Calculated properties

Q: What does DFT-r2SCAN give for Li3Sc5S8 (R-3m)?
A: The mass density is 2.96 g/cm3, the formation energy ΔEcp relative to the most competing phases is -5 meV atom⁻¹, the cohesive energy of the solid is 5.10 eV atom⁻¹ and the electronic DOS g(EF) is 0.25 per eV per atom.

Task: estimate the DFT-r2SCAN result for RbYS2 (R3m).
Answer: mass density 3.595 g/cm3, mean nearest-neighbour distance 2.905 Å, lattice constant a 4.048 Å, length of lattice vector c 23.29 Å and average distance from the Rb site to its 6 nearest neighbors 3.345 Å

Task: estimate the r²SCAN+U result for Cu2FeAlO5 (Pna2_1).
Answer: mass density 5.47 g/cm3 and formation energy ΔEcp relative to the most competing phases 83 meV atom⁻¹

In experiments on RuSe2 (Pa-3), the density is 8.25 g/cm³ (pyrite) and the cohesive energy is 4.59 eV per atom (heats of formation).
Q: What does r²SCAN+rVV10 give for RuSe2 (Pa-3)?
A: The mass density is 8.16 g/cm3 and the cohesive energy of the solid is 4.58 eV atom⁻¹.